MgZr2Rh3 (space group P4/mmm) was studied in r2SCAN, where its DOS at the Fermi level equals 0.52 per eV per atom.
Within r2SCAN, Ir1 Mn2 Ru1 Si2 Ti2 (space group P-4m2) is found to have a volumetric mass density of 9.11 g/cm³.
CrV3O8 (space group Cm) was studied in HSE06, where its largest magnitude of the magnetisation integrated over one Cr-centred atomic sphere equals 2.36 Bohr magnetons, its largest magnitude of the magnetisation integrated over one V-centred atomic sphere equals 0.73 Bohr magnetons and its largest magnitude of the magnetisation integrated over one O-centred atomic sphere equals 0.10 Bohr magnetons.
PdO2 (palladium(IV) oxide) (space group R-3m) (at T = 600 K) was studied in r2SCAN+rVV10, where its cutoff frequency for 50% of the phonon heat transport in 100 nm grains equals 160 cm^-1 and its cutoff frequency for 90% of the phonon heat transport in 100 nm grains equals 291 cm^-1.
Within r2SCAN+rVV10, Pa2 Rh1 Se6 Tl3 (space group C2/m) is found to have a V_zz(Rh) of 5.82 ×10²¹ V/m² and an EFG asymmetry parameter η at the Rh site of 0.17.
Within r2SCAN, Ga3 Mg1 Sr2 (space group Cm) is found to have a ⟨γ⟩_Wulff of 0.675 J/m^2, a proportion of the equilibrium particle surface occupied by the dominant facet type of 27 %, an equilibrium crystal shape (ECS) flatness of 1.07, an elongation of the Wulff shape of 1.23, a sphericity of the Wulff shape of 0.92 and an E_form (5 nm NP) of -0.301 eV/atom.
The Si_Ge–H_i pair in quartz-type germanium(IV) oxide was studied in HSE06 (remark: the host may rearrange around Si_Ge–H_i(-1)), where its total magnetic moment in charge state -1 equals 0 Bohr magnetons.
Within Boltzmann equation in PET-MAD, on a structure that the potential relaxed and DFT didn't, TlBaLaSc2Se2S4 (space group Cc) (temperature: 300) is found to have a four-phonon scattering rate normalized to the total rate for heat-carrying phonons at 300 K (BTE with MLP force constants) of 15.5 %, a Λ_50 at 300 K (phonon BTE, MLIP) of 10.3 nm, a phonon thermal conductivity along a at 300 K from the BTE with MLIP force constants of 0.55 W/m-K and a c-axis phonon thermal conductivity κ_ph at T = 300 K (Boltzmann transport equation, MLFF) of 0.66 W/m-K.
Within r2SCAN, Fe4 In1 Zr1 (space group F-43m) is found to have a stiffness matrix element C11 of 170 GPa, a stiffness matrix element C12 of 103 GPa and a stiffness matrix element C44 of 82.1 GPa.
HgIn2S3Cl2 (space group C2) was studied in a learned potential, on a structure that the potential relaxed and DFT didn't, where its MLIP-relaxed volume (no DFT relaxation) equals 26.68 Å³/atom, its E_f (MLIP energy and geometry, not DFT-relaxed) equals -0.758 eV/atom and its energy relative to competing phases from a machine-learning potential, on a geometry optimized with the potential but not with DFT equals 95 meV per atom.
Within r2SCAN, Hf1 O8 Ti2 V1 (space group C222) ((100) plane strained biaxially by +0.8%) is found to have a d_max from V to its first coordination shell of 1.973 Å and a relative change in the (100) interplanar spacing of -0.914 %.
As2 Ge2 Ir6 Si2 Sr2 Tl1 (space group I4/mmm) was studied in r2SCAN, where its bulk modulus K equals 82 GPa.
Within r2SCAN, Al1 Cu4 Ga1 Ti2 (space group P4/mmm) is found to have a DOS at the Fermi level of 0.39 per eV per atom.
Ca12Al14O33 (space group I-4) was studied in HSE06, where its calculated direct band gap equals 3.24 eV. Measurements on Ca12Al14O33 (C12A7, I-43d) find a band gap of 7.0 eV.
Al1 N1 Ti2 (space group P6_3/mmc) was studied in r2SCANh, where its Debye temperature (Θ_D) equals 778 K. Measurements on it find a Debye temperature of 692 K (211 MAX phase, calorimetric).
Cd1 F6 Li1 Sc1 (space group P-31c) was studied in r2SCAN, where its energy above hull (E_hull) equals 21 meV per atom, its crystal binding energy relative to isolated atoms equals 4.74 eV/atom and its volumetric mass density equals 4.09 g/cm³.